Simulation summary

compound, symmetry, case, method, result
MgP2, Pna21, evaluated at temperature T = 600 K, r2SCAN, frequency below which heat is carried in 100 nm grains (50%) 74 cm-1; frequency below which heat is carried in 100 nm grains (90%) 189 cm-1
Ba3Ca2SrTe6, C2/m, evaluated at temperature T = 300 K, r2SCAN+rVV10, frequency below which heat is carried in 100 nm grains (50%) 51 cm-1; frequency below which heat is carried in 100 nm grains (90%) 89 cm-1
ordered CuAlTe0.5Se1.5, C2, evaluated at temperature T = 300 K, r2SCAN, frequency below which heat is carried in 100 nm grains (50%) 45 cm-1; frequency below which heat is carried in 100 nm grains (90%) 110 cm-1
NbO6Sr2Y, P21/c, evaluated at temperature T = 600 K, r2SCAN, frequency below which heat is carried in 100 nm grains (50%) 71 cm-1; frequency below which heat is carried in 100 nm grains (90%) 239 cm-1
Hg2GeSe4, I-4, at 300 K, r2SCAN+rVV10, frequency below which heat is carried in 100 nm grains (50%) 25 cm-1; frequency below which heat is carried in 100 nm grains (90%) 52 cm-1
NbO12P4, C2/c, evaluated at temperature T = 300 K, r2SCAN, frequency below which heat is carried in 100 nm grains (50%) 62 cm-1
SrY2Si3O10, P-1, at 300 K, r2SCAN, frequency below which heat is carried in 100 nm grains (50%) 70 cm-1; frequency below which heat is carried in 100 nm grains (90%) 211 cm-1
tetragonal InSe2Tl, -, evaluated at temperature T = 300 K, r2SCAN+rVV10, frequency below which heat is carried in 100 nm grains (50%) 49 cm-1; frequency below which heat is carried in 100 nm grains (90%) 162 cm-1
Cu2S3SeSiZn, Cm, evaluated at temperature T = 300 K, r2SCAN, frequency below which heat is carried in 100 nm grains (50%) 49 cm-1; frequency below which heat is carried in 100 nm grains (90%) 96 cm-1
Sr2Zr3O8, C2/m, at 600 K, r2SCAN, frequency below which heat is carried in 100 nm grains (50%) 67 cm-1; frequency below which heat is carried in 100 nm grains (90%) 220 cm-1
AuInSe2, P42/m, at 300 K, r2SCAN+rVV10, frequency below which heat is carried in 100 nm grains (50%) 28 cm-1; frequency below which heat is carried in 100 nm grains (90%) 109 cm-1
Ga2MgSe4, R-3m, evaluated at temperature T = 600 K, r2SCAN+rVV10, frequency below which heat is carried in 100 nm grains (50%) 63 cm-1; frequency below which heat is carried in 100 nm grains (90%) 107 cm-1
NiPtS4, P2/m, evaluated at temperature T = 300 K, r2SCAN+rVV10, frequency below which heat is carried in 100 nm grains (50%) 98 cm-1; frequency below which heat is carried in 100 nm grains (90%) 186 cm-1
CuMgO4Rh, Imma, evaluated at temperature T = 600 K, r2SCAN, frequency below which heat is carried in 100 nm grains (50%) 89 cm-1; frequency below which heat is carried in 100 nm grains (90%) 229 cm-1
monoclinic GdKO8W2, -, evaluated at temperature T = 300 K, r2SCAN, frequency below which heat is carried in 100 nm grains (50%) 60 cm-1; frequency below which heat is carried in 100 nm grains (90%) 358 cm-1
ordered CuGaTe1.5Se0.5, C2, evaluated at temperature T = 600 K, r2SCAN+rVV10, frequency below which heat is carried in 100 nm grains (50%) 45 cm-1; frequency below which heat is carried in 100 nm grains (90%) 93 cm-1